With r²SCAN+U+rVV10, we obtain for KCu2TcCl8 in P-1 a mean Bader charge on potassium atoms of 0.88 e, a mean Bader charge on copper atoms of 0.83 e, a mean Bader charge on technetium atoms of 1.71 e and a mean Bader charge on chlorine atoms of -0.53 e.

Calculations on Mg3Rh2Ag in Cmmm, No. 65 with r2SCAN yield a bulk modulus K of 108 GPa.